compound; symmetry; functional; remark; result
Fe1 Ni2 Pt3; P2/m, monoclinic; PBE; another spin order may be lower; total magnetic moment 5.35 μB/formula unit
Co1 Nb3 Te6; P6322, hexagonal; r2SCAN; -; total spin moment 0.00 μB/formula unit
Co1 Sc1 Te1; F-43m, cubic; PBEsol; -; total spin moment 0.00 μB per formula unit
Rh4Zn3As; P4/mmm; r2SCAN+rVV10; -; magnetic moment 0.00 μB/formula unit
Ac1 O6 Ra2 Ta1; R3, rhombohedral; r2SCANh; -; total spin moment per formula unit 0.00 μB
Ba1 Bi2 Li4; R-3m, rhombohedral; HSEsol; -; net magnetic moment 0.00 μB/formula unit
Cr2 N3 Nb1; P63/mmc, hexagonal; r2SCAN; -; net moment per formula unit 0.00 μB
Nb2 Se1; C2/m, monoclinic; r2SCAN; -; magnetic moment per formula unit 0.00 μB
Sc7Au2Te2; Imm2; r2SCAN+rVV10; -; net moment 0.00 μB/formula unit
In1 Mo1 O4; Cmmm, orthorhombic; r2SCAN+rVV10; -; magnetic moment 1.00 μB per formula unit
As3 Hg6 In1 Se12; R3m, rhombohedral; r2SCAN+rVV10; -; total spin moment 0.00 μB/formula unit
Cu3 O12 Pd4 Y1; Im-3, cubic; r2SCAN; -; total magnetization per formula unit 3.30 μ_B
C1 N2 Ni1; P63/mmc, hexagonal; PBE; -; magnetic moment 0.00 μB per formula unit
Co1 O4 Sr2; P21/c, monoclinic; r2SCAN+U; -; net moment per formula unit 0.00 μB
Co5 Cu3 Ru1; I-4m2, tetragonal; PBEsol; another spin order may be lower; total spin moment per formula unit 9.96 μB
As2 Ba2 Mn1 N1 Ni1; P1, triclinic; PBEsol; another spin order may be lower; total spin moment per formula unit 1.56 μB
LiTi3O4; C2/m; r2SCAN; -; magnetic moment per formula unit 0.00 μB
Co8 Ni1 Pd2; C2/m, monoclinic; PBEsol; another spin order may be lower; M_tot 14.80 μB per formula unit
Nb1 O8 V2 W1; P2/m, monoclinic; PBE; another spin order may be lower; magnetic moment 4.13 μB per formula unit
Al6 Ni3 Zn1; P-3m1, trigonal; r2SCAN; -; total spin moment 0.00 μB/formula unit
Al1 Co2 Fe2 Ni1; P-3m1, trigonal; r2SCAN; -; M_tot 9.98 μB per formula unit
Cr1 Ir5; Cmmm, orthorhombic; HSE06; -; total magnetic moment 0.95 μB per formula unit
Zn4MnSe4S; Imm2; r2SCAN; -; magnetic moment 0.00 μB/formula unit
Mo1 Pb1 S4; Cmmm, orthorhombic; r2SCAN; another spin order may be lower; net magnetic moment 0.50 μB per formula unit